DFT results

Calculations on trigonal SnGe₂Te₃ [P-3m1, No. 164] with GGA-PBE yield a cell volume of 172.7 Å³, a number of formula units Z of 1 and a volume per atom of 28.78 Å³.

Calculations on tetragonal CaZn₂Si₂ [I4/mmm, No. 139] with HSE yield a cell volume of 182.9 Å³, a number of formula units Z of 2 and a volume per atom of 18.29 Å³.

Calculations on L12 Pt₃Sn [Pm-3m, No. 221] with DFT-LDA yield a volume of the conventional unit cell (Z = 1) of 63.04 Å³.

Calculations on PuSb [Fm-3m] with r²SCAN yield a unit-cell volume of 250.2 Å³ and a number of atoms in the cell of 8.

Calculations on ZnCd2S3 [Cmc21] with GGA-PBEsol yield a cell volume of 546.6 Å³ and a number of formula units Z of 4.

With r²SCAN, we obtain for rock-salt LaS [Fm-3m] a unit cell volume (Z = 4) of 204.2 Å³.

With GGA-PBE, we obtain for wurtzite CdSe [P63mc] a volume of the unit cell of 119.7 Å³ and a number of atoms in the cell of 4.

With GGA-PBEsol, we obtain for HZO [P2₁/c, No. 14] a conventional cell volume (12 atoms) of 151.1 Å³.

Calculations on tetragonal YAuSb₂ [P4/nmm, No. 129] with MACE-MPA-0 (machine-learned potential) yield a cell volume of 194.2 Å³ and a number of atoms in the cell of 8.

With SevenNet-0 (machine-learned potential), we obtain for C15 ZrFe2 [Fd-3m] a cell volume V (24 atoms) of 350.3 Å³ and a volume per atom of 14.60 Å³.

With r²SCAN, we obtain for monoclinic CsNa₄LiLu₈Y₂O₁₈ [C2/m, No. 12] a cell volume V of 1042 Å³, a number of atoms in the cell of 68 and a volume per atom of 15.32 Å³.

Calculations on orthorhombic chromium orthovanadate [Pmn2₁, No. 31] with PET-OMat-S (machine-learned potential) yield a unit cell volume (12 atoms) of 133.2 Å³ and a volume per atom of 11.10 Å³.

With PET-OMAD-S (machine-learned potential), we obtain for orthorhombic MgAl [Imma, No. 74] a unit-cell volume of 301.9 Å³ and a number of formula units Z of 8.

Calculations on Rb2ThF6 [P-62m] with r²SCAN yield a unit cell volume (Z = 1) of 156.1 Å³.

Calculations on rhombohedral La₂OSeF₂ [R-3m, No. 166] with HSE yield a cell volume (hexagonal axes, Z = 6) of 664.0 Å³ and a volume per atom of 18.45 Å³.

Calculations on orthorhombic niobium dioxyfluoride [Amm2, No. 38] with r2SCAN+D4 yield a volume of the unit cell of 123.0 Å³ and a number of formula units Z of 2.